r²SCAN gives Ba2TaSnO6 (P4/mmm) a cell volume V of 150.7 Å³ and a number of formula units Z of 1.

GGA-PBEsol gives CdMg₇S₆Se₂ (P3m1) a unit cell volume of 378.9 Å³ and a number of formula units Z of 1.

PET-OMat-S (machine-learned potential) predicts that Cu₃TaSe₃S (R3m) has a unit cell volume (hexagonal axes, 24 atoms) of 545.1 Å³.

r²SCAN+D3(BJ) predicts that C₈H₁₆N₂O₈S₂ (P1̄) has a unit cell volume (Z = 1) of 319.3 Å³.

HSE predicts that In₆WO₁₂ (R3̄) has a unit cell volume (hexagonal axes) of 702.0 Å³, a number of atoms in the cell of 57 and a volume per atom of 12.32 Å³.

r²SCAN+U+rVV10 predicts that KPuVBr₆ (P3̄1c) has a unit cell volume (18 atoms) of 608.2 Å³.

r²SCAN gives ScNbP (Pnma) a cell volume V (Z = 4) of 205.2 Å³ and a volume per atom of 17.10 Å³.

GGA-PBEsol gives ordered In₀.₆Al₀.₄Sb₀.₈As₀.₂ (Imm2) a volume of the conventional unit cell (20 atoms) of 619.8 Å³.

r²SCAN+rVV10 gives Ce2Y4Zr3O14Cl2F2 (P-3m1) a unit-cell volume (27 atoms) of 372.6 Å³.

PET-OMat-S (machine-learned potential) gives V₂CrTi (P4/mmm) a unit-cell volume (Z = 1) of 54.61 Å³.

r²SCAN gives AuGe₁₃Si₁₇P (Pm) a unit-cell volume (Z = 1) of 676.2 Å³.

r²SCAN predicts that Nb₃Te (Pm3̄n) has a unit cell volume (Z = 2) of 146.1 Å³ and a volume per atom of 18.26 Å³.

r²SCAN gives Ba2TiTaO6 (Fm-3m) a unit cell volume of 531.4 Å³ and a number of atoms in the cell of 40.

r²SCAN+rVV10 predicts that K2Pt3Si2S8 (C2/m) has a unit cell volume of 727.8 Å³ and a number of formula units Z of 2.

PET-OMat-S (machine-learned potential) predicts that K4NaAgCl6 (Cmmm) has a unit cell volume (Z = 2) of 702.9 Å³.

GGA-PBEsol predicts that ScAl2B5P8 (Cm) has a volume of the unit cell (32 atoms) of 466.8 Å³.

HSE predicts that corundum-type In2O3 (R-3c) has a unit cell volume (hexagonal axes) of 380.4 Å³, a number of formula units Z of 6 and a volume per atom of 12.68 Å³.

GGA-PBEsol predicts that SnZn₂O₃ (Cm) has a unit cell volume (Z = 4) of 350.0 Å³.

r²SCAN+rVV10 predicts that Cu3Nb2N3S (Amm2) has a unit cell volume of 204.7 Å³ and a number of formula units Z of 2.

PET-OMat-S (machine-learned potential) gives Nb3ZnMgIn (I4/mmm) a unit cell volume of 437.4 Å³ and a number of atoms in the cell of 24.

LDA predicts that ZrCoNiIn (F4̄3m) (remark: doubtful) has a unit cell volume (16 atoms) of 232.4 Å³.

HSE gives Cd2Si (Fm-3m) a unit cell volume (12 atoms) of 266.9 Å³.

GGA-PBEsol gives KMnF₃ (P4/mmm) a unit cell volume of 72.54 Å³ and a number of atoms in the cell of 5.

r²SCAN+rVV10 gives KLiThSe₃ (Cmcm) a unit cell volume (24 atoms) of 673.7 Å³.